With PBEsol+DMFT, we obtain for Co2Cu5Al (R-3m) (-0.75% uniaxial strain along [0001]) an electronic heat capacity coefficient γ of 71.464 mJ/(mol K²).

With PBEsol+DMFT, we obtain for Ti2Se (P6_3/mmc, No. 194) (with the lattice vectors of Hf2Se) an electronic heat capacity coefficient γ of 7.377 mJ/(mol K²).